Crystal & Space group & System & Functional & Result \\
\hline
FeIrSbO6 & No. 113 & - & r²SCAN & E_compound − E_competing phases 35 meV/atom \\
K3Li2ThP3 & No. 12 & temperature: 300 & Boltzmann equation in PET-MAD, on a structure that the potential relaxed and DFT didn't & isotropic average of the lattice thermal conductivity κ_l at 300 K from MLP-based BTE calculations 0.60 W m-1 K-1; lattice thermal conductivity along the most conductive direction at 300 K from the Boltzmann transport equation with a machine-learned potential 0.73 W m-1 K-1; lattice thermal conductivity along the least conductive direction at 300 K (BTE, machine-learned potential) 0.54 W m-1 K-1; max-to-min anisotropy ratio of the phonon thermal conductivity at 300 K from BTE calculations with a machine-learned force field 1.35; mean lattice contribution to the thermal conductivity at 300 K with all elements monoisotopic (Boltzmann equation, machine-learnt potential) 0.60 W m-1 K-1; mean frequency-normalised phonon linewidth at 300 K from MLIP-based Boltzmann transport 7.1 % \\
SrPdF4 & I4/mcm & - & r²SCAN & formation energy -2.84 eV per atom \\
Ti2TlCBi2 & No. 194 & - & r²SCAN & calculated density 9.32 g/cm^3; cohesive energy per atom 4.37 eV per atom; Fermi-level density of states 0.54 per eV per atom \\
Si2GeSn & No. 42 & -1.5% uniaxial strain parallel to [010] & PBEsol & cell volume per atom 25.1 Å3/atom \\
Cs3AlGe2O7 & No. 15 & - & r²SCAN+rVV10 & calculated energy band gap 4.29 eV \\
Bi2CdTe4 & No. 166 & - & optB86b-vdW & calculated density 7.56 g/cm^3; E_compound − E_competing phases 12 meV/atom \\
NbIO2F4 & No. 5 & - & r²SCAN+D4 & formation energy -2.31 eV per atom \\